HSEsol gives InPd2Ga in Cmcm a density of states within about 0.2 eV of the Fermi level of 0.231 states/eV per atom. r2SCAN gives the (010) facet of perovskite LaPdO3 (terminated by half a layer of O over Pd) a work function of 5.4 eV. r2SCAN+SOC gives holes in HoAgPb in P63mc (remark: The undoped crystal's own electrons and holes change the coefficient by 10 μV/K or more up to 10²⁰ per cm³ at 300 K, up to 10²¹ at 600 K and up to 10²¹ at 900 K, and the second set's often at heavier doping and lower temperature too. Those values, of which some even have their sign reversed, hang on the overlap, and on giving electrons and holes the same relaxation time. r2SCAN can close a real gap) a highest power factor over relaxation time (300 K) of 0.54 ×10¹⁰ W/(m K² s), a highest power factor over relaxation time (600 K) of 1.4 ×10¹⁰ W/(m K² s) and a highest power factor over relaxation time (900 K) of 2.2 ×10¹⁰ W/(m K² s). r2SCAN predicts that FePt2 in I4/mmm has a density of 17.18 g/cm³, an energy above competing phases of 5 meV/atom, a cohesive energy of 5.65 eV/atom and a states at Fermi level of 0.57 per eV per atom.